r2SCAN run on intermetallic CaCoZn3 in Cmcm, no. 63 finished: plasma frequency = 2.67 eV, rms Fermi velocity = 3.63 ×10⁵ m/s, resistivity times mean free path = 27.8 ×10⁻¹⁶ Ω m², lowest plasma frequency = 2.62 eV, highest plasma frequency = 2.74 eV, resistivity times mean free path along best axis = 26.1 ×10⁻¹⁶ Ω m²
r2SCAN run on Sc12Ni5Sb (scandium nickel antimonide) in Immm, no. 71 finished: plasma frequency = 1.68 eV, rms Fermi velocity = 1.67 ×10⁵ m/s, resistivity times mean free path = 33.4 ×10⁻¹⁶ Ω m², lowest plasma frequency = 1.45 eV, highest plasma frequency = 1.93 eV, resistivity times mean free path along best axis = 29.7 ×10⁻¹⁶ Ω m²